Simulation summary

crystal  symmetry  functional  calculated gap of one spin [eV]
Cu3CaK2F12  C2/m  HSE06 hybrid DFT  2.31
Tc2Li14N9  P-3  HSE06 hybrid DFT  2.48
ZnVCe2As2O2  P-4m2  HSE06 hybrid DFT  2.19